| compound | symmetry | case | functional | remark | result |
|---|---|---|---|---|---|
| Fm-3m Al(100) on Fm-3m NiO(100) | - | - | r2SCAN+rVV10 | - | shortest distance across the interface 1.86 Å; interface dipole 1.15 eV |
| TiMn2Ga | Fm-3m | on the lattice of TiRu2Ga | LDA (VWN) | doubtful | density of states within about 0.2 eV of the Fermi energy 0.690 states/eV per atom; average vF 1.700 10⁵ m/s; DOS spin polarization near EF -76.26 %; largest on-site spin moment 1.840 μ_B |
| (111)-oriented TmNi4In surface | #216 | terminated by a half-occupied layer of In over Ni and, on the other side, terminated by a half-occupied layer of In over 3 Ni | r²SCAN | - | averaged surface energy E_surf 1.85 J/m2; mean direction-averaged surface stress (tensile positive) 1.9 N/m |
| Cr2Rh9Ir | #123 | - | r²SCAN | - | compression modulus 253 GPa |
| CaGeO3 wollastonite | P-1 | holes | r2SCAN with spin–orbit coupling | The holes are so heavy that they may hop rather than move in bands, which the calculation assumes | thermopower S with 1e+18 carriers/cm³ at 900 K 834 uV/K; thermopower S with 1e+19 carriers/cm³ at 900 K 636 uV/K; thermopower S with 1e+20 carriers/cm³ at 900 K 437 uV/K; thermopower S with 1e+21 carriers/cm³ at 900 K 241 uV/K |
| Ir2SnSi2 | I4/mmm | - | r²SCAN | - | 3p orbital population per Si atom (occupied states) 2.6; occupied Si 3p band center relative to the Fermi level -5.86 eV |
| Ca2Al(SO4)2ClF2·4H2O | #87 | - | r²SCAN | - | √⟨u²⟩ per Cartesian component for F at 298 K 0.127 Å |
| V2OF5 | #1 | - | r2SCAN+U and HSE06 | - | static dielectric constant ε0 7.3 |
| red lead | #55 | free holes | HSE06 with spin–orbit coupling | - | max. power factor/τ (Seebeck magnitude ≥ 100 μV/K, T = 600 K) 8.3 ×10¹⁰ W/(m K² s); max. power factor/τ (Seebeck magnitude ≥ 100 μV/K, T = 900 K) 17 ×10¹⁰ W/(m K² s) |
| calcium thiosilicate | #4 | - | r²SCAN | - | first-neighbor distance r(Si–S) 2.11 Å; first-neighbor distance r(Ca–S) 2.83 Å |
| LaIr3Ge2 | #191 | - | r²SCAN | - | volume-specific absorption cross-section σ_abs/V of a small sphere in H₂O (400–700 nm) 19 μm²/μm³; volume-specific absorption cross-section σ_abs/V of a small sphere in H₂O (700–1350 nm) 2.5 μm²/μm³ |
| Ta5Al | #12 | at p = 3 GPa | r²SCAN | - | atomic volume 17.5 Å³/atom |